{"compound": "WNi2RhPt2", "space_group": "Pmc21", "method": "r²SCAN", "plasma frequency [eV]": 2.97, "RMS Fermi velocity [×10⁵ m/s]": 2.33, "figure of merit ρ_0λ [×10⁻¹⁶ Ω m²]": 15.0, "ω_p,min [eV]": 2.63, "maximum Drude plasma frequency [eV]": 3.53, "resistivity–mean free path product along the best axis [×10⁻¹⁶ Ω m²]": 12.1}
{"compound": "BaCuAlGe2", "space_group": "I-4m2", "method": "r²SCAN", "cell volume per atom [Å^3/atom]": 21.0}
{"compound": "InIr4Se8", "space_group": "F-43m", "system": "193Ir Mössbauer spectrum", "method": "r²SCAN", "Ir Mössbauer isomer shift with respect to iridium metal [mm/s]": -0.56}
{"compound": "Ba2SrBiO6", "space_group": "P21/c", "method": "r²SCAN", "calculated band gap of the insulating spin channel [eV]": 3.12}